compound; space group; theory; result
Co-Pt-Ni compound Co₂Pt₃Ni; #12; EAM (force field); "cell volume V 153.9 Å³; number of formula units Z 2"
WAlSe₂S₂; #65; SevenNet-l3i5 (machine-learned potential); "conventional cell volume 252.3 Å³; number of formula units Z 2; volume per atom 21.02 Å³"
La-Ag-In compound La₄AgIn; #123; PBEsol; unit cell volume (6 atoms) 175.6 Å³
In₂CCl₂; #164; revTPSS; unit cell volume (Z = 1) 105.8 Å³